At the r²SCAN with HSE06 band edges level, Si on Sb's site in PbSb2O6-type CaSb2O6 (space group P-31m) (in the growth that favours it most) (remark: further charges may be stable) shows a formation energy at the VBM for charge state 0 of 2.53 eV and a formation energy at the VBM for charge state -1 of 4.58 eV.
According to r²SCAN with HSE06 band edges, vanadium replacing Be in antifluorite Be2C (in the growth limit that most favours this defect) has a formation energy at the VBM for charge state +3 of 2.38 eV, a formation energy at the VBM for charge state +2 of 2.67 eV, a formation energy at the VBM for charge state +1 of 3.24 eV, a formation energy at the VBM for charge state 0 of 4.87 eV, a formation energy at the VBM for charge state -1 of 6.95 eV and a formation energy at the VBM for charge state -2 of 9.39 eV.
At the r²SCAN with HSE06 band edges level, N replacing O in rhombohedral ErKO2 (space group R-3m, No. 166) (in the growth limit that most favours this defect) shows a formation energy at the VBM for charge state +2 of 0.06 eV, a formation energy at the VBM for charge state +1 of 0.74 eV, a formation energy at the VBM for charge state 0 of 2.10 eV and a formation energy at the VBM for charge state -1 of 4.57 eV.
At the r²SCAN with HSE06 band edges level, Se replacing S in tetragonal NaS2 (space group I-42d, No. 122) (16e site at (0.03, 0.25, 0.3), most favorable growth conditions for the defect) (remark: further charges may be stable) shows a formation energy at the VBM for charge state 0 of 0.11 eV.
At the r²SCAN+rVV10 with HSE06 band edges level, interstitial Bi in BaMg2Bi2 (space group P-3m1) (in the growth that favours it most) (remark: further charges may be stable) shows a formation energy at the VBM for charge state +3 of 1.04 eV, a formation energy at the VBM for charge state +2 of 1.18 eV, a formation energy at the VBM for charge state +1 of 1.53 eV, a formation energy at the VBM for charge state 0 of 2.27 eV, a formation energy at the VBM for charge state -1 of 3.24 eV and a formation energy at the VBM for charge state -2 of 4.42 eV.
At the r²SCAN with HSE06 band edges level, interstitial S in orthorhombic perovskite HfCaS3 (in the growth limit that most favours this defect) (remark: further charges may be stable) shows a formation energy at the VBM for charge state -2 of 5.56 eV.
According to r²SCAN with HSE06 band edges, S on the As site in luzonite Cu3AsS4 (in the growth limit that most favours this defect) (remark: further charges may be stable) has a formation energy at the VBM for charge state -1 of 2.06 eV.
At the r²SCAN with HSE06 band edges level, F replacing Se in orthorhombic CoPSe (space group Pbca, No. 61) (in the growth limit that most favours this defect) (remark: further charges may be stable) shows a formation energy at the VBM for charge state +1 of 1.40 eV and a formation energy at the VBM for charge state 0 of 2.52 eV.
According to r²SCAN+rVV10 with HSE06 band edges, a missing Te atom in orthorhombic Sc2TeS2 (space group Immm, No. 71) (in the growth limit that most favours this defect) (remark: further charges may be stable) has a formation energy at the VBM for charge state +2 of 0.40 eV, a formation energy at the VBM for charge state +1 of 1.82 eV and a formation energy at the VBM for charge state 0 of 3.33 eV.
According to r²SCAN with HSE06 band edges, F replacing O in kyawthuite (BiSbO4) (8f site at (0.1, 0.09, 0.96), most favorable growth conditions for the defect) has a formation energy at the VBM for charge state +1 of -2.30 eV and a formation energy at the VBM for charge state -1 of 5.21 eV.
According to r²SCAN with HSE06 band edges, As replacing P in orthorhombic NaP (space group P2_12_12_1, No. 19) (4a (0.15, 0.18, 0.12), allowed μi giving the lowest defect ΔHf) has a formation energy at the VBM for charge state +2 of 1.01 eV, a formation energy at the VBM for charge state 0 of 0.03 eV, a formation energy at the VBM for charge state -1 of 1.94 eV and a formation energy at the VBM for charge state -2 of 3.84 eV.
At the r²SCAN with HSE06 band edges level, In on the Sc site in rhombohedral InScO3 (space group R-3, No. 148) (in the growth limit that most favours this defect) shows a formation energy at the VBM for charge state 0 of 0.07 eV.